DFT results

orthorhombic K₃AsS₄ in Pnma; HSE06; net magnetic moment: 0.00 μB/atom
MgAl₂O₄(100) on InGaAs₂(112) [zincblende (110)], coincidence cell 4; r²SCAN+rVV10; shortest distance across: 1.91 Å